Computed values

formula, space group, system, functional, remark, result
Cu₄Zn₃Al, R-3m, -, r²SCAN, -, "square root of the Fermi-surface average of v_F² 13.32 10⁵ m/s; ħω_p,a 9.02 eV; ħω_p,b 9.02 eV; plasma frequency along the c axis 8.58 eV"
Ca₃RuO₆, P2₁/c, -, r²SCAN, -, worst-axis ρ0λ 89.1 ×10⁻¹⁶ Ω m²; spin polarization P of the electric current 100 %
LiCr(TeO3)2, P21, -, r²SCAN+U, -, elastic shear modulus 37 GPa; modulus of elasticity in tension 90 GPa
Ca₂TaIr₄Si₃, P-4m2, -, r²SCAN, -, cell parameter a 4.099 Å; lattice parameter c 10.41 Å; theoretical density 10.58 g/cm^3; nearest-neighbor distance averaged over all atoms 2.589 Å
Hf₃Ru₂Cu, P4/mmm, -, r²SCAN, -, elastic shear modulus 84.7 GPa; modulus of elasticity in tension 220 GPa; Poisson's coefficient ν 0.30; theoretical density 13.2 g/cm^3; incompressibility K 179 GPa; AU 0.10
CuPtCrO₄, P4₁22, "double counting: following, bands: r2scan, kelvin: 600, wavelength: 633", "r²SCAN+DMFT at 600 K with no U on the anions, paramagnetic, at long wavelengths", -, DMFT refractive index n in the long-wavelength limit 3.00
CuAu₂InTe₄, I-42m, -, r²SCAN+rVV10, -, real part of the dielectric constant at a wavelength of 633 nm 3.7; imaginary part of the relative permittivity at 633 nm 3.1
BiSb3S6, P21/m, -, r²SCAN + SOC, "The undoped crystal's own electrons and holes change the coefficient by 10 μV/K or more up to 10¹⁹ per cm³ at 900 K, and the second set's often at heavier doping and lower temperature too. Those values hang on the gap, and on giving electrons and holes the same relaxation time. r2SCAN usually makes a gap too narrow. HSE06 gives these bands a gap of 1.24 eV", "S (undoped, τ ∝ 1/DOS, 600 K) -714 uV/K; S (undoped, τ ∝ 1/DOS, 900 K) -456 uV/K"